Simulation summary

| Formula | Symmetry | Theory | Volume of the conventional unit cell [Å³] | Number of atoms in the cell | Volume per atom [Å³] |
|---|---|---|---|---|---|
| Ca5PtAu4 | #123 | DFT (r2SCAN) | 229.2 | 10 | 22.92 |
| RbAcZr2O6 | #31 | DFT (r2SCAN) | 290.2 | 20 | 14.51 |